First-principles data

orthorhombic HgBiFrTe3 (Cmcm)
functional: r2SCAN+rVV10
calculated band gap: 0.8 eV

rhombohedral Al2Zn3Se6 (R3)
functional: DFT (r2SCAN)
strongest infrared line: 339 cm-1
strongest infrared line's intensity: 1080 km/mol
total infrared intensity: 2772 km/mol
highest polar longitudinal frequency: 382 cm-1

cubic CoAl(110) grown on cubic La2O3(110)
functional: r2SCAN+rVV10
remark: this method failed a lab check: work of separation
work of separation: 1.40 J/m²

chalcopyrite AlAgSe2 (I-42d), vacancy on the Se sublattice (VSe), Δμ at the growth limit of lowest defect ΔHf
functional: r2SCAN with HSE06 band edges
formation energy with Fermi level at valence band top (charge +2): 0.50 eV
formation energy with Fermi level at valence band top (charge +1): 2.20 eV
formation energy with Fermi level at valence band top (charge 0): 2.05 eV
formation energy with Fermi level at valence band top (charge -1): 3.97 eV
formation energy with Fermi level at valence band top (charge -2): 6.48 eV

Tm3U2O10 (C2/m)
functional: hybrid DFT (HSE06)
remark: 4f moments left out
sizes of the largest moments within atomic spheres (U): 0.82 μB

monoclinic DyPmRb2Se4 (P2/m)
functional: r2SCAN+rVV10
remark: 4f levels left out
energy above hull: 3 meV/atom
density: 5.34 g/cm³

Sc4CoGa (C2/c)
functional: DFT (r2SCAN)
magnetisation: 0.14 T
spin polarisation at Fermi level: 2 %

triclinic C12H18N2O4 (P-1)
functional: r2SCAN+rVV10
energy above hull: 182 meV/atom
cohesive energy: 4.62 eV/atom
density: 1.44 g/cm³

monoclinic RhSbAs (P2_1/c), electrons in the conduction band
functional: r2SCAN with spin–orbit coupling
remark: The undoped crystal's own electrons and holes change the coefficient by 10 μV/K or more up to 10¹⁹ per cm³ at 600 K and up to 10²⁰ at 900 K, and the second set's often at heavier doping and lower temperature too. Those values, of which some even have their sign reversed, hang on the gap, and on giving electrons and holes the same relaxation time. r2SCAN usually makes a gap too narrow. HSE06 gives these bands a gap of 0.59 eV
highest power factor over relaxation time (with a coefficient of at least 100 microvolt per K, 300 K): 13 ×10¹⁰ W/(m K² s)

amorphous In0.1429Ga0.1429Zn0.1429O0.5714, Fe dopant on an In site (FeIn), site-to-site average
functional: hybrid DFT (HSE06)
remark: this method failed its lab check; a learned potential made the glass
transition level above valence band (+1/0): 0.73 eV
transition level below conduction band (+1/0): 1.96 eV

monoclinic SnHgAg2Te3S (Cm), H in an interstitial position (H_i), Δμ at the growth limit of lowest defect ΔHf
functional: r2SCAN+rVV10 with HSE06 band edges
formation energy with Fermi level in mid gap: 1.03 eV

K2CdNiF6 (Fm-3m)
functional: r2SCAN+U
mean Bader charge (K): 0.90 e
mean Bader charge (Cd): 1.50 e
mean Bader charge (Ni): 1.49 e
mean Bader charge (F): -0.80 e